Calculated properties

ordered Mg0.75Cd0.25Te (space group P-43m), V_Cd defect | HSE06 | transition level above valence band (-1/-2) 1.09 eV | transition level below conduction band (-1/-2) 1.67 eV
olivine-type Mg2GeS4, S_i defect | HSE06 | transition level above valence band (+2/0) 0.76 eV | transition level below conduction band (+2/0) 2.73 eV | transition level above valence band (0/-2) 3.15 eV | transition level below conduction band (0/-2) 0.35 eV
monoclinic ZrO2, (Si_Zr + Ti_Zr) complex | PBE0 (remark: some electrons of Si_Zr–Ti_Zr(-2) may be the host's own) | transition level above valence band (-1/-2) 5.33 eV
double perovskite NbDySr2O6, Li_Sr defect | r²SCAN with HSE06 band edges (remark: 4f levels left out) | transition level above valence band (0/-1) 1.03 eV | transition level below conduction band (0/-1) 3.84 eV
OsSbSe (space group P2_1/c), Br_Se defect | r²SCAN with HSE06 band edges (remark: further charges may be stable) | transition level above valence band (+1/0) 1.11 eV | transition level below conduction band (+1/0) 0.68 eV | transition level above valence band (0/-1) 1.26 eV | transition level below conduction band (0/-1) 0.53 eV
2H-WSe2, C_i defect | HSE06 | transition level above valence band (0/-1) 0.87 eV | transition level below conduction band (0/-1) 0.65 eV | transition level above valence band (-1/-2) 1.24 eV | transition level below conduction band (-1/-2) 0.28 eV
Ba6SrZrB6O18 (space group R-3), Be_B defect | HSE06 | transition level above valence band (+1/-1) 1.39 eV | transition level below conduction band (+1/-1) 4.49 eV
amorphous La40O60, Pt_i defect, site-averaged | HSE06 (remark: this method failed its lab check; a learned potential made the glass) | transition level above valence band (+4/+3) 0.99 eV | transition level below conduction band (+4/+3) 3.77 eV | transition level above valence band (+3/+2) 0.96 eV | transition level below conduction band (+3/+2) 3.81 eV | transition level above valence band (+2/+1) 2.71 eV | transition level below conduction band (+2/+1) 2.06 eV